Calculated properties

RaHCl (space group P4/nmm) | r2SCAN+rVV10 | calculated direct band gap with SOC: 3.90 eV
Pd3Ag (space group Cmmm) | DFT-PBEsol | electronic density of states near the Fermi level (within about 0.2 eV): 1.142 states/eV per atom | average Fermi velocity: 3.310 10⁵ m/s | ħω_p (directional average): 6.395 eV | bulk resistivity × MFP, directional mean: 6.374 10⁻¹⁶ Ω m²
Sr5Se2S2Te (space group Cm) | PET-MAD-S 1.6 (machine-learned potential) | polycrystalline shear wave velocity: 2.626 km s⁻¹ | Debye temperature (elastic): 276.4 K
ZrSi$_{2}$ (001)/SiC (110) (F$\bar{4}$3m) interface | r2SCAN+rVV10 | shortest distance across the interface: 1.89 Å | interface dipole potential step ΔV: -0.56 eV
Os$_{2}$NaCs$_{3}$O$_{9}$ (space group P6$_{3}$/mmc, no. 194) | DFT-r2SCAN | density of states effective mass for electrons: 10 mₑ | conduction band effective density of states N$_{c}$ at 300 K: 8.5e+20 cm⁻³ | gap to the next-higher conduction band in the same spin channel: 0.00 eV | effective mass of a hole (m*$_{h}$): 10 mₑ | DOS effective mass m*$_{DOS}$ (holes): 9.8 mₑ | effective density of states in the valence band at 300 K: 7.7e+20 cm⁻³
Pt$_{3}$Pd$_{4}$Fe$_{2}$ (space group C2/m, no. 12) | DFT-r2SCAN | Fermi-level DOS including spin-orbit effects: 0.79 per eV per atom
In$_{6}$AuGe$_{2}$ (space group P$\bar{6}$2m, no. 189) | DFT-r2SCAN | width of the energy range where the principal components of Re ε differ in sign: 0.00 eV | mean ε2 over 800–2500 nm (interband only, no Drude term): 86
RhBiSe (space group P2$_{1}$3, no. 198), Br$_\text{Se}$ | r2SCAN with HSE06 band edges (remark: further charges may be stable) | trap level E$_{t}$ − E$_{v}$ (+/0): 0.68 eV | trap depth E$_{c}$ − E$_{t}$ (+/0): 0.02 eV